Formula, Space group, Method, Reflectance (λ = 450 nm) [%], Reflectance (λ = 550 nm) [%], Reflectance (λ = 633 nm) [%], Reflectance (λ = 650 nm) [%]
Pd7Cu2Au3, Fmmm, r2SCAN meta-GGA, 56, 62, 66, 66